First-principles data

CoPd in Cmcm
functional: r2SCAN meta-GGA
formation energy relative to the convex hull: 50 meV per atom
crystal binding energy relative to isolated atoms: 4.38 eV per atom
DOS at the Fermi level: 0.59 per eV per atom
bare linear specific-heat coefficient γb: 2.78 mJ/(mol K²)
ρ: 10.46 g/cm^3

Pd₃InAs₃ in Pm
functional: PET-MAD, harmonic, on a structure that the potential relaxed and DFT didn't
upper edge divided by lower edge of the lowest-frequency gap in the phonon spectrum computed with a machine-learning force field (1 without a gap): 1
vibrational zero-point energy calculated with a machine learning force field: 28.3 meV per atom
vibrational entropy at 298 K from a machine-learning potential: 252.0 J/(mol K)

Nb₂MoIr in P4/mmm
functional: r2SCAN meta-GGA
formation energy relative to the convex hull: 67 meV per atom
crystal binding energy relative to isolated atoms: 6.73 eV per atom
DOS at the Fermi level: 0.74 per eV per atom
bare linear specific-heat coefficient γb: 6.96 mJ/(mol K²)
ρ: 11.98 g/cm^3
formation enthalpy with spin-orbit coupling: -0.326 eV per atom

Ti5NbPd4 in P4/mmm
functional: r2SCAN meta-GGA
formation energy relative to the convex hull: 56 meV per atom
crystal binding energy relative to isolated atoms: 5.04 eV per atom
DOS at the Fermi level: 0.92 per eV per atom
bare linear specific-heat coefficient γb: 21.8 mJ/(mol K²)
ρ: 7.84 g/cm^3

ZrAu2 in I4/mmm
functional: PET-OMAD-S (machine-learned potential)
entropy (298.15 K): 127.44 J/(mol K)

Y₄Co in Fdd2
functional: r2SCAN+DMFT at 600 K with a fixed double counting
DMFT magnetic-ion character of the band-edge states (lesser of the two edge values, 0 if there is no gap or a broad band defines it): 0.00 %
electronic heat capacity coefficient by DMFT: 15.75 mJ/(mol K²)

La₃Ir₂Si₂ in Cmcm
functional: r2SCAN meta-GGA
formation energy relative to the convex hull: 26 meV per atom
crystal binding energy relative to isolated atoms: 6.01 eV per atom
DOS at the Fermi level: 0.61 per eV per atom
bare linear specific-heat coefficient γb: 10.08 mJ/(mol K²)
ρ: 9.09 g/cm^3
formation enthalpy with spin-orbit coupling: -0.952 eV per atom

YFeCo₃B in P6/mmm
functional: r2SCAN meta-GGA
phonon entropy Sph(50 K): 10.2 J/(mol K)
phonon entropy Sph(100 K): 43.8 J/(mol K)
phonon entropy Sph(200 K): 110.4 J/(mol K)
phonon entropy Sph(298 K): 159.6 J/(mol K)
phonon entropy Sph(600 K): 256.8 J/(mol K)
phonon entropy Sph(1000 K): 331.8 J/(mol K)

Ag₃Au₄Ge in I4/mmm
functional: r2SCAN meta-GGA
formation energy relative to the convex hull: 84 meV per atom
crystal binding energy relative to isolated atoms: 3.25 eV per atom
DOS at the Fermi level: 0.27 per eV per atom
bare linear specific-heat coefficient γb: 5.04 mJ/(mol K²)
ρ: 14.07 g/cm^3
formation enthalpy with spin-orbit coupling: 0.025 eV per atom

ThRuHg in Cmcm
functional: r2SCAN meta-GGA
formation energy relative to the convex hull: 0.0 meV per atom
crystal binding energy relative to isolated atoms: 4.71 eV per atom
DOS at the Fermi level: 0.45 per eV per atom
bare linear specific-heat coefficient γb: 3.21 mJ/(mol K²)
ρ: 13.08 g/cm^3
formation enthalpy with spin-orbit coupling: -0.504 eV per atom

Sc₂InSe in R3m
functional: r2SCAN meta-GGA
formation energy relative to the convex hull: 111 meV per atom
crystal binding energy relative to isolated atoms: 4.33 eV per atom
DOS at the Fermi level: 0.56 per eV per atom
bare linear specific-heat coefficient γb: 5.32 mJ/(mol K²)
ρ: 5.22 g/cm^3

SrNiPuO₆ in C2/c
functional: r2SCAN+U
phonon entropy Sph(50 K): 17.1 J/(mol K)
phonon entropy Sph(100 K): 54.0 J/(mol K)
phonon entropy Sph(200 K): 130.5 J/(mol K)
phonon entropy Sph(298 K): 195.3 J/(mol K)
phonon entropy Sph(600 K): 333.0 J/(mol K)
phonon entropy Sph(1000 K): 442.8 J/(mol K)

Sr₃Pd₂Au₂Ge₄ in Immm
functional: r2SCAN meta-GGA
formation energy relative to the convex hull: 0.0 meV per atom
crystal binding energy relative to isolated atoms: 4.02 eV per atom
DOS at the Fermi level: 0.50 per eV per atom
bare linear specific-heat coefficient γb: 13.0 mJ/(mol K²)
ρ: 7.70 g/cm^3
formation enthalpy with spin-orbit coupling: -0.758 eV per atom

Sc₂Pd₂Ga in C2/c
functional: r2SCAN meta-GGA
formation energy relative to the convex hull: 50 meV per atom
crystal binding energy relative to isolated atoms: 4.67 eV per atom
DOS at the Fermi level: 0.61 per eV per atom
bare linear specific-heat coefficient γb: 7.15 mJ/(mol K²)
ρ: 6.94 g/cm^3

IrPdSi in F4̄3m
functional: DFT (PBEsol)
min. optical phonon freq. at Γ (imag. as negative): 210.6 cm-1
mean linear expansion coefficient α at 300 K: 6.804 ppm/°C
Grüneisen constant γ at 300 K: 1.865
Cp(300 K): 68.52 J/(mol K)
entropy (298.15 K): 85.02 J/(mol K)

CoMn₃N₄ in Pm3̄m
functional: r2SCAN, harmonic, at constant volume
molar heat capacity at constant volume at 298 K (harmonic, r²SCAN): 162.4 J/(mol K)

wurtzite ZnSe in P63mc, at 2 GPa
functional: PET-OMAD-S (machine-learned potential)
min. optical phonon freq. at Γ (imag. as negative): 48.97 cm-1
mean linear expansion coefficient α at 300 K: 3.854 ppm/°C
linear thermal expansion coefficient perpendicular to the c axis at 300 K: 3.421 ppm/°C
linear thermal expansion coefficient parallel to the c axis at 300 K: 4.720 ppm/°C
Grüneisen constant γ at 300 K: 0.458
Cp(300 K): 47.18 J/(mol K)
measured: ZnSe (F-43m) at ambient pressure: linear thermal expansion coefficient 7 10⁻⁶/K (298 K, approximate value), linear thermal expansion coefficient 7 10⁻⁶/K (300 K), heat capacity 49 J/(mol K) (polycrystal, CVD); ZnSe (cubic, F-43m) at ambient pressure: linear thermal expansion coefficient 7 10⁻⁶/K; ZnSe (zincblende, F-43m) at ambient pressure: Grüneisen parameter 0 (low-temperature limit, from thermal expansion)

Sr6Pd5 in Immm
functional: r2SCAN meta-GGA
formation energy relative to the convex hull: 64 meV per atom
crystal binding energy relative to isolated atoms: 3.35 eV per atom
DOS at the Fermi level: 0.30 per eV per atom
bare linear specific-heat coefficient γb: 7.8 mJ/(mol K²)
ρ: 5.71 g/cm^3

YTiGe in I4/mmm
functional: r2SCAN meta-GGA
formation energy relative to the convex hull: 0.0 meV per atom
crystal binding energy relative to isolated atoms: 5.04 eV per atom
DOS at the Fermi level: 0.45 per eV per atom
bare linear specific-heat coefficient γb: 3.15 mJ/(mol K²)
ρ: 5.47 g/cm^3

Fe2TaSn in Fm-3m
functional: r2SCAN meta-GGA
formation energy relative to the convex hull: 51 meV per atom
crystal binding energy relative to isolated atoms: 5.15 eV per atom
DOS at the Fermi level: 0.31 per eV per atom
bare linear specific-heat coefficient γb: 2.92 mJ/(mol K²)
ρ: 11.63 g/cm^3
formation enthalpy with spin-orbit coupling: -0.010 eV per atom

RuGe in Pm3̄m
functional: PET-OMAD-S (machine-learned potential)
mean linear expansion coefficient α at 300 K: 11.05 ppm/°C
Grüneisen constant γ at 300 K: 2.496
Cp(300 K): 48.18 J/(mol K)
entropy (298.15 K): 63.68 J/(mol K)

Li3Ce2ZrS6 in C2/m
functional: r2SCAN meta-GGA
formation energy relative to the convex hull: 68 meV per atom
crystal binding energy relative to isolated atoms: 4.92 eV per atom
DOS at the Fermi level: 0.40 per eV per atom
bare linear specific-heat coefficient γb: 11.3 mJ/(mol K²)
ρ: 3.86 g/cm^3

Ca₂CrPt₄Ge₃ in P4̄m2
functional: r2SCAN meta-GGA
formation energy relative to the convex hull: 29 meV per atom
crystal binding energy relative to isolated atoms: 4.98 eV per atom
DOS at the Fermi level: 0.48 per eV per atom
bare linear specific-heat coefficient γb: 11.4 mJ/(mol K²)
ρ: 10.12 g/cm^3
formation enthalpy with spin-orbit coupling: -0.764 eV per atom

a-Zr–Si–O (26.3 at.% Zr, 7 at.% Si and 66.7 at.% O)
functional: r2SCAN+rVV10
remark: a learned potential made the glass
vibrational entropy at 300 K: 2.15 k_B per atom
phonon zero-point energy: 75.7 meV per atom

PbPt6O8 in Pm-3
functional: r2SCAN, harmonic, at constant volume
molar heat capacity at constant volume at 298 K (harmonic, r²SCAN): 294 J/(mol K)

CaPt₃B in P4mm
functional: r2SCAN meta-GGA
formation energy relative to the convex hull: 36 meV per atom
crystal binding energy relative to isolated atoms: 5.84 eV per atom
DOS at the Fermi level: 0.31 per eV per atom
bare linear specific-heat coefficient γb: 3.70 mJ/(mol K²)
ρ: 13.45 g/cm^3
formation enthalpy with spin-orbit coupling: -0.734 eV per atom

Tb₃Rh₃Ga₈ in Immm
functional: r2SCAN meta-GGA
formation energy relative to the convex hull: 40 meV per atom
DOS at the Fermi level: 0.51 per eV per atom
bare linear specific-heat coefficient γb: 16.9 mJ/(mol K²)
ρ: 8.93 g/cm^3

K₂CuF₄ in Cmce
functional: r2SCAN meta-GGA
isochoric molar heat capacity at 50 K: 44.1 J/(mol K)
isochoric molar heat capacity at 100 K: 97.3 J/(mol K)
isochoric molar heat capacity at 200 K: 142.1 J/(mol K)
isochoric molar heat capacity at 298 K: 157.5 J/(mol K)
isochoric molar heat capacity at 600 K: 170.1 J/(mol K)
isochoric molar heat capacity at 1000 K: 172.9 J/(mol K)

orthorhombic PbCl₂
functional: PET-OMAD-S (machine-learned potential)
min. optical phonon freq. at Γ (imag. as negative): 23.10 cm-1
mean linear expansion coefficient α at 300 K: 24.19 ppm/°C
Grüneisen constant γ at 300 K: 1.167
Cp(300 K): 74.55 J/(mol K)
entropy (298.15 K): 136.08 J/(mol K)
measured: linear thermal expansion coefficient 31 10⁻⁶/K (293 to 393 K), heat capacity 75.52 J/(mol K) (298 K), standard entropy 136 J/(mol K) (298.15 K)

BaAl₂SiS₆ in P1
functional: r2SCAN meta-GGA
isochoric molar heat capacity at 50 K: 56 J/(mol K)
isochoric molar heat capacity at 100 K: 114 J/(mol K)
isochoric molar heat capacity at 200 K: 181 J/(mol K)
isochoric molar heat capacity at 298 K: 211 J/(mol K)
isochoric molar heat capacity at 600 K: 238 J/(mol K)
isochoric molar heat capacity at 1000 K: 245 J/(mol K)

NiPdAg in P4/nmm
functional: r2SCAN meta-GGA
formation energy relative to the convex hull: 51 meV per atom
crystal binding energy relative to isolated atoms: 3.87 eV per atom
DOS at the Fermi level: 0.54 per eV per atom
bare linear specific-heat coefficient γb: 3.78 mJ/(mol K²)
ρ: 10.6 g/cm^3

La2YSb3 in C2/m
functional: r2SCAN+rVV10
formation energy relative to the convex hull: 11 meV per atom
crystal binding energy relative to isolated atoms: 5.00 eV per atom
DOS at the Fermi level: 0.09 per eV per atom
bare linear specific-heat coefficient γb: 1.26 mJ/(mol K²)
ρ: 6.13 g/cm^3
formation enthalpy with spin-orbit coupling: -1.475 eV per atom